hcp magnesium (P63/mmc) by LAK -> volume of the conventional unit cell (2 atoms) 44.64 Å³
rocksalt europium sulfide by r2SCAN meta-GGA -> volume of the unit cell (8 atoms) 202.6 Å³
nickel titanate (Pnma) by rigid-ion Morse (force field) -> cell volume V (20 atoms) 199.2 Å³
Mn3FeGe2 (Ibam) by r2SCAN meta-GGA -> volume of the unit cell 349.7 Å³, number of formula units Z 4
Hf2Si2PI (P4mm) by SevenNet-0 (machine-learned potential) (remark: doubtful: it relaxed to a cell whose proportions differ from the given one's by over 8%) -> cell volume V (Z = 1) 123.9 Å³, volume per atom 20.65 Å³
TiNbAl6 (P4/mmm) by DFT (PBEsol) -> cell volume 124.9 Å³, number of formula units Z 1
TaTiGe (I4/mmm) by MS-PBEl -> cell volume 193.8 Å³, number of atoms in the cell 12
InGa3P2As2 (Amm2) by SevenNet-0 (machine-learned potential) -> volume of the conventional unit cell (16 atoms) 376.0 Å³